formula & symmetry & theory & conventional cell volume [Å³] & number of formula units Z & volume per atom [Å³] \\
\hline
trigonal Ta$_{2}$TiCN$_{2}$ & #164 & AM05 & 61.80 & 1 & 10.30 \\